Calculated properties

compound, symmetry, functional, remark, result
trigonal CaInVF6, #149, r2SCAN+rVV10, -, volume of the unit cell (Z = 1) 154.9 Å³
rhombohedral Hg2Mg3S4Se, #160, WC, -, volume of the unit cell (hexagonal axes) 745.5 Å³; number of formula units Z 3
tetragonal tungsten digermanide (WGe2), #139, PET-OMat-S (machine-learned potential), -, volume of the unit cell (6 atoms) 92.68 Å³; volume per atom 15.45 Å³
LaSc6InN8, C2/m, DFT-r2SCAN, -, volume of the unit cell 403.7 Å³; number of formula units Z 2
FeCr2O4, I41/amd, r2SCAN+U, -, volume of the unit cell (28 atoms) 296.2 Å³
tetragonal CdMg2SeTe2, #119, DFT-r2SCAN, -, volume of the unit cell (12 atoms) 378.9 Å³
monoclinic Rb2TeF7, #15, DFT-r2SCAN, -, volume of the unit cell 685.6 Å³; number of atoms in the cell 40
cubic KPN2, #227, DFT-HSE06, -, volume of the unit cell 405.3 Å³; number of formula units Z 8
trigonal Sn2BrI3, #156, SevenNet-l3i5+D3(BJ) (machine-learned potential), -, volume of the unit cell 231.8 Å³; number of formula units Z 1
tetragonal lanthanum dihydride (LaH2), #136, PET-OMat-S (machine-learned potential), -, volume of the unit cell (Z = 2) 99.75 Å³; volume per atom 16.62 Å³
hexagonal Tm2In, #194, PET-OMat-S (machine-learned potential), -, volume of the unit cell 162.9 Å³; number of formula units Z 2
α-MoSi2, I4/mmm, SCAN, -, volume of the unit cell 80.01 Å³; number of formula units Z 2; volume per atom 13.34 Å³
orthorhombic Y2ZnSnGe, #59, DFT-r2SCAN, -, volume of the unit cell 243.9 Å³; number of formula units Z 2
hexagonal Zr2Ga, #194, vdW-DF-cx, -, volume of the unit cell (Z = 2) 116.6 Å³; volume per atom 19.43 Å³
Hf2Ir2CoNiAlGa, I212121, MACE-MPA-0 (machine-learned potential), doubtful: it relaxed to a cell whose proportions differ from the given one's by over 8%, volume of the unit cell (32 atoms) 481.0 Å³; volume per atom 15.03 Å³
trigonal Sr2SeCl2, #164, r2SCAN+rVV10, -, volume of the unit cell (Z = 1) 145.2 Å³; volume per atom 29.04 Å³
rhombohedral Rb4ZnSb2, #166, r2SCAN+rVV10, -, volume of the unit cell (hexagonal axes) 973.8 Å³; number of formula units Z 3
rhombohedral Li7TaO6, #146, PET-OMat-S (machine-learned potential), -, "volume of the unit cell (hexagonal axes, 42 atoms) 395.8 Å³"
tetragonal MnFe4PtNi4, #99, DFT-PBEsol, -, volume of the unit cell (10 atoms) 113.4 Å³
tetragonal Ba2Au7As, #115, DFT-r2SCAN, -, volume of the unit cell (Z = 1) 245.4 Å³
TiTaMn6, Pmm2, DFT-r2SCAN, -, volume of the unit cell (8 atoms) 120.4 Å³
monoclinic PdNiSi2, #11, DFT (LDA), -, volume of the unit cell (8 atoms) 103.5 Å³
orthorhombic ScBeAl2, #63, DFT-r2SCAN, -, volume of the unit cell (16 atoms) 250.4 Å³; volume per atom 15.65 Å³
wolframite-type indium orthotantalate, -, r2SCAN+D4, -, volume of the unit cell (12 atoms) 144.2 Å³